First-principles data

Formula & Space group & Functional & Result \\
\hline
Li$_{4}$Ni$_{5}$O$_{10}$ & No. 2 & r²SCAN+U & effective mass of holes at 16° to the c-axis 4.6 m₀; hole mass 8° off the bc-plane normal 9.2 m₀; hole mass m$_{h}$ at 2° off the b-axis 18 m₀ \\
samarium sesquitelluride (Sm$_{2}$Te$_{3}$) & No. 62 & r²SCAN+rVV10 & m$_{h}$* (∥ c) 0.37 m₀; hole effective mass along a 0.56 m₀; m$_{h}$* (∥ b) 1.6 m₀ \\
Pd$_{2}$GeO$_{6}$ & No. 12 & r²SCAN+rVV10 & m$_{h}$* at 23° from [101] 1.5 m₀; m$_{h}$* at 19° from [10$\bar{1}$] 5.4 m₀; m$_{h}$* (∥ b) 6.5 m₀ \\
Ni$_{3}$OF$_{5}$ & No. 38 & r²SCAN+U & m$_{h}$* (∥ c) 0.81 m₀; hole effective mass along a 9.7 m₀; m$_{h}$* (∥ b) 12 m₀ \\
FeInIrO$_{6}$ & No. 163 & r²SCAN+U & in-plane (ab) hole effective mass 3.4 m₀; m$_{h}$* (∥ c) 2.9 m₀ \\
Y$_{3}$AuO$_{6}$ & No. 2 & r2SCAN & effective mass of holes at 25° to the ac-plane normal 1.6 m₀; m$_{h}$* at 19° from [111] 2.2 m₀; hole effective mass m$_{h}$* at 12° from [100] 4.8 m₀ \\
KHBr & No. 12 & r²SCAN+rVV10 & hole eff. mass (6° from ab-plane normal) 1.1 m₀; m$_{h}$* (∥ b) 4.7 m₀; hole effective mass m$_{h}$* at 6° from [100] 5.9 m₀ \\
Pt(NH$_{3}$)$_{4}$Cl$_{2}$ & No. 139 & r²SCAN+rVV10 & m$_{h}$* (∥ c) 1.6 m₀ \\
Cs$_{4}$HTeCl & No. 107 & r²SCAN+rVV10 & in-plane (ab) hole effective mass 1.6 m₀ \\
Sr$_{2}$ZnSb$_{2}$ & No. 36 & r²SCAN+rVV10 & hole effective mass along a 0.21 m₀; m$_{h}$* (∥ b) 0.63 m₀; m$_{h}$* (∥ c) 0.83 m₀ \\
Cs$_{2}$BaI$_{2}$Cl$_{2}$ & No. 139 & r²SCAN+rVV10 & in-plane (ab) hole effective mass 4.0 m₀; m$_{h}$* (∥ c) 8.5 m₀ \\
Be2(BO3)(OH)·H2O & P1 & r²SCAN+rVV10 & hole effective mass m$_{h}$* at 29° from [100] 3.2 m₀; hole mass 44° off the bc-plane normal 4.8 m₀; effective mass of holes at 40° to the ac-plane normal 16 m₀ \\
NaCuScCl$_{5}$ & No. 15 & r2SCAN & m$_{h}$* (∥ b) 4.9 m₀; hole mass 4° off the bc-plane normal 5.9 m₀; effective mass of holes at 4° to the c-axis 18 m₀ \\
Ba$_{2}$ZnSnS$_{5}$ & No. 36 & r²SCAN+rVV10 & m$_{h}$* (∥ c) 0.74 m₀; hole effective mass along a 1.3 m₀; m$_{h}$* (∥ b) 2.0 m₀ \\
β-thallium(I) tellurite & - & r²SCAN+rVV10 & hole effective mass perpendicular to the ab plane 1.8 m₀; m$_{h}$* (∥ b) 2.8 m₀; hole effective mass along a 4.0 m₀ \\
Mg2Co3O8 & P63mc & r²SCAN+U & in-plane (ab) hole effective mass 6.5 m₀; m$_{h}$* (∥ c) 25 m₀ \\
Li$_{2}$MnSiS$_{4}$ & No. 33 & r2SCAN & hole effective mass along a 2.4 m₀; m$_{h}$* (∥ b) 14 m₀; m$_{h}$* (∥ c) 20 m₀ \\
NaPbInF6 & P42nm & r2SCAN & in-plane (ab) hole effective mass 2.1 m₀; m$_{h}$* (∥ c) 40 m₀ \\
InCr$_{3}$Se$_{3}$ & No. 176 & r2SCAN & in-plane (ab) hole effective mass 22 m₀; m$_{h}$* (∥ c) 2.5 m₀ \\
caesium tungstate (Cs$_{2}$WO$_{4}$) & No. 12 & r2SCAN & hole mass 7° off the bc-plane normal 10 m₀; effective mass of holes at 7° to the c-axis 19 m₀; m$_{h}$* (∥ b) 30 m₀ \\
Bi$_{5}$Ru$_{2}$O$_{12}$ & No. 12 & r2SCAN & m$_{h}$* (∥ c) 1.2 m₀; hole effective mass along a* 3.4 m₀; m$_{h}$* (∥ b) 7.9 m₀ \\
C$_{13}$H$_{14}$ClN$_{3}$O$_{2}$ & No. 4 & r²SCAN+rVV10 & hole effective mass m$_{h}$* at 3° from [100] 6.1 m₀; hole eff. mass (3° from ab-plane normal) 11 m₀; m$_{h}$* (∥ b) 24 m₀ \\
Rb2NbBr6 & I4/mmm & r²SCAN+rVV10 & in-plane (ab) hole effective mass 16 m₀ \\
FrKTe$_{5}$ & No. 8 & r²SCAN+rVV10 & m$_{h}$* (∥ b) 0.23 m₀; hole eff. mass (10° from ab-plane normal) 0.49 m₀; hole effective mass m$_{h}$* at 10° from [100] 0.94 m₀ \\